Task: estimate the r2SCAN meta-GGA result for Mn2NiZn9 [P-1].
Answer: Mn 3d PDOS at E_F (states/eV/Mn atom) 0.52, Ni 3d PDOS at E_F (states/eV/Ni atom) 0.41 and Zn 3d PDOS at E_F (states/eV/Zn atom) 0.007

Task: estimate the r2SCAN meta-GGA result for Mg2Pt3Ga5 [Cmc2_1].
Answer: Pt 5d PDOS at E_F (states/eV/Pt atom) 0.28, Ga 4s PDOS at E_F (states/eV/Ga atom) 0.094 and Ga 4p PDOS at E_F (states/eV/Ga atom) 0.49

Task: estimate the r2SCAN meta-GGA result for Fe3Ni2N [P4_132].
Answer: Fe 3d PDOS at E_F (states/eV/Fe atom) 0.77, Ni 3d PDOS at E_F (states/eV/Ni atom) 1.13 and N 2p PDOS at E_F (states/eV/N atom) 0.086

Q: What does r2SCAN meta-GGA give for Mg3Ga13 [Amm2]?
A: The Ga 4s PDOS at E_F (states/eV/Ga atom) is 0.12 and the Ga 4p PDOS at E_F (states/eV/Ga atom) is 0.30.

Q: What does r2SCAN meta-GGA give for Ca3YPd8 [R3m]?
A: The Ca 3d PDOS at E_F (states/eV/Ca atom) is 0.28, the Y 4d PDOS at E_F (states/eV/Y atom) is 0.85 and the Pd 4d PDOS at E_F (states/eV/Pd atom) is 0.48.

Task: estimate the r2SCAN meta-GGA result for FeCo2Al8 [Immm].
Answer: Fe 3d PDOS at E_F (states/eV/Fe atom) 0.43, Co 3d PDOS at E_F (states/eV/Co atom) 0.27 and Al 3p PDOS at E_F (states/eV/Al atom) 0.10

Task: estimate the r2SCAN meta-GGA result for LaNi2Cu4 [I4/mmm].
Answer: La 5d PDOS at E_F (states/eV/La atom) 0.72, La 4f PDOS at E_F (states/eV/La atom) 0.069, Ni 3d PDOS at E_F (states/eV/Ni atom) 0.55 and Cu 3d PDOS at E_F (states/eV/Cu atom) 0.087

Task: estimate the r2SCAN meta-GGA result for Sc3NiIr2 [P-3m1].
Answer: Sc 3d PDOS at E_F (states/eV/Sc atom) 0.31, Ni 3d PDOS at E_F (states/eV/Ni atom) 0.53 and Ir 5d PDOS at E_F (states/eV/Ir atom) 0.23

Task: estimate the r2SCAN meta-GGA result for YHfZn17 [R3m].
Answer: Y 4d PDOS at E_F (states/eV/Y atom) 0.58, Hf 5d PDOS at E_F (states/eV/Hf atom) 0.67 and Zn 3d PDOS at E_F (states/eV/Zn atom) 0.005

Task: estimate the r2SCAN meta-GGA result for YPd2Sn [P6_3/mmc].
Answer: Y 4d PDOS at E_F (states/eV/Y atom) 0.56, Pd 4d PDOS at E_F (states/eV/Pd atom) 0.17, Sn 5s PDOS at E_F (states/eV/Sn atom) 0.025 and Sn 5p PDOS at E_F (states/eV/Sn atom) 0.59

Task: estimate the r²SCAN+rVV10 result for Ca8Sb5Te [I-4].
Answer: Ca 3d PDOS at E_F (states/eV/Ca atom) 0.19, Sb 5s PDOS at E_F (states/eV/Sb atom) 0.003, Sb 5p PDOS at E_F (states/eV/Sb atom) 0.89, Te 5s PDOS at E_F (states/eV/Te atom) 0.003 and Te 5p PDOS at E_F (states/eV/Te atom) 0.13

Task: estimate the r2SCAN meta-GGA result for TiFe4Ga3 [Pmmm].
Answer: Ti 3d PDOS at E_F (states/eV/Ti atom) 0.65, Fe 3d PDOS at E_F (states/eV/Fe atom) 0.54, Ga 4s PDOS at E_F (states/eV/Ga atom) 0.037 and Ga 4p PDOS at E_F (states/eV/Ga atom) 0.16

Q: What does r2SCAN meta-GGA give for Ba2Mg6PdZn [Fm-3m]?
A: The Ba 5d PDOS at E_F (states/eV/Ba atom) is 0.72, the Pd 4d PDOS at E_F (states/eV/Pd atom) is 0.073 and the Zn 3d PDOS at E_F (states/eV/Zn atom) is 0.004.

Q: What does r2SCAN meta-GGA give for CaZn5 [Cmcm]?
A: The Ca 3d PDOS at E_F (states/eV/Ca atom) is 0.57 and the Zn 3d PDOS at E_F (states/eV/Zn atom) is 0.006.

Q: What does r2SCAN meta-GGA give for BaAu4 [C2/m]?
A: The Ba 5d PDOS at E_F (states/eV/Ba atom) is 0.27 and the Au 5d PDOS at E_F (states/eV/Au atom) is 0.058.

Q: What does r2SCAN meta-GGA give for Sc3MgN [P2_1/m]?
A: The Sc 3d PDOS at E_F (states/eV/Sc atom) is 0.81 and the N 2p PDOS at E_F (states/eV/N atom) is 0.045.

Q: What does r2SCAN meta-GGA give for Ca2IrAg [P4/mmm]?
A: The Ca 3d PDOS at E_F (states/eV/Ca atom) is 0.18, the Ir 5d PDOS at E_F (states/eV/Ir atom) is 0.26 and the Ag 4d PDOS at E_F (states/eV/Ag atom) is 0.013.

Q: What does r²SCAN+rVV10 give for AcHI [R-3m]?
A: The Ac 6d PDOS at E_F (states/eV/Ac atom) is 0.33, the Ac 5f PDOS at E_F (states/eV/Ac atom) is 0.034, the H 1s PDOS at E_F (states/eV/H atom) is 0.001 and the I 5p PDOS at E_F (states/eV/I atom) is 0.008.

Q: What does r2SCAN meta-GGA give for Pt3Sb2 [Ibam]?
A: The Pt 5d PDOS at E_F (states/eV/Pt atom) is 0.19, the Sb 5s PDOS at E_F (states/eV/Sb atom) is 0.043 and the Sb 5p PDOS at E_F (states/eV/Sb atom) is 0.23.

Task: estimate the r2SCAN meta-GGA result for ZrTiNi2Cu2Al2 [P-4m2].
Answer: Zr 4d PDOS at E_F (states/eV/Zr atom) 0.76, Ti 3d PDOS at E_F (states/eV/Ti atom) 0.76, Ni 3d PDOS at E_F (states/eV/Ni atom) 0.46, Cu 3d PDOS at E_F (states/eV/Cu atom) 0.16 and Al 3p PDOS at E_F (states/eV/Al atom) 0.26

Q: What does r2SCAN meta-GGA give for Mg2Pt5In [Pbam]?
A: The Pt 5d PDOS at E_F (states/eV/Pt atom) is 0.41, the In 5s PDOS at E_F (states/eV/In atom) is 0.039 and the In 5p PDOS at E_F (states/eV/In atom) is 0.27.

Task: estimate the r2SCAN meta-GGA result for MnFePt14 [Amm2].
Answer: Mn 3d PDOS at E_F (states/eV/Mn atom) 0.23, Fe 3d PDOS at E_F (states/eV/Fe atom) 0.41 and Pt 5d PDOS at E_F (states/eV/Pt atom) 1.27

Q: What does r2SCAN meta-GGA give for WPd9Zn2 [P4/mmm]?
A: The W 5d PDOS at E_F (states/eV/W atom) is 0.82, the Pd 4d PDOS at E_F (states/eV/Pd atom) is 0.54 and the Zn 3d PDOS at E_F (states/eV/Zn atom) is 0.010.

Q: What does r²SCAN+rVV10 give for Y3BiSe [Pnma]?
A: The Y 4d PDOS at E_F (states/eV/Y atom) is 0.67, the Bi 6s PDOS at E_F (states/eV/Bi atom) is 0.014, the Bi 6p PDOS at E_F (states/eV/Bi atom) is 0.065 and the Se 4p PDOS at E_F (states/eV/Se atom) is 0.060.

Q: What does r2SCAN meta-GGA give for BaMg3Ag [P2_1/m]?
A: The Ba 5d PDOS at E_F (states/eV/Ba atom) is 0.86 and the Ag 4d PDOS at E_F (states/eV/Ag atom) is 0.024.

Q: What does r2SCAN meta-GGA give for Sc2RuGeSi [C2/m]?
A: The Sc 3d PDOS at E_F (states/eV/Sc atom) is 0.76, the Ru 4d PDOS at E_F (states/eV/Ru atom) is 0.51, the Ge 4s PDOS at E_F (states/eV/Ge atom) is 0.016, the Ge 4p PDOS at E_F (states/eV/Ge atom) is 0.19 and the Si 3p PDOS at E_F (states/eV/Si atom) is 0.22.

Task: estimate the r2SCAN meta-GGA result for EuAu3 [Cmcm].
Answer: Eu 5d PDOS at E_F (states/eV/Eu atom) 0.25, Eu 4f PDOS at E_F (states/eV/Eu atom) 1.00 and Au 5d PDOS at E_F (states/eV/Au atom) 0.043

Task: estimate the r2SCAN meta-GGA result for Ta2RuPt [C2/m].
Answer: Ta 5d PDOS at E_F (states/eV/Ta atom) 0.82, Ru 4d PDOS at E_F (states/eV/Ru atom) 0.52 and Pt 5d PDOS at E_F (states/eV/Pt atom) 0.21

Task: estimate the r²SCAN+rVV10 result for NbPd2Te3 [P2_1/m].
Answer: Pd 4d PDOS at E_F (states/eV/Pd atom) 0.36, Nb 4d PDOS at E_F (states/eV/Nb atom) 0.56, Te 5s PDOS at E_F (states/eV/Te atom) 0.009 and Te 5p PDOS at E_F (states/eV/Te atom) 0.46

Task: estimate the r²SCAN+U result for Co2Pt2O7 [Fd-3m].
Answer: Co 3d PDOS at E_F (states/eV/Co atom) 0.12, Pt 5d PDOS at E_F (states/eV/Pt atom) 0.55 and O 2p PDOS at E_F (states/eV/O atom) 0.35

Task: estimate the r2SCAN meta-GGA result for Nb5Cr4Mn [P4/mmm].
Answer: Nb 4d PDOS at E_F (states/eV/Nb atom) 0.46, Cr 3d PDOS at E_F (states/eV/Cr atom) 0.96 and Mn 3d PDOS at E_F (states/eV/Mn atom) 0.49

Task: estimate the r²SCAN+U result for La3FeO7 [Cmcm].
Answer: La 5d PDOS at E_F (states/eV/La atom) 0.011, La 4f PDOS at E_F (states/eV/La atom) 0.018, Fe 3d PDOS at E_F (states/eV/Fe atom) 0.11 and O 2p PDOS at E_F (states/eV/O atom) 0.29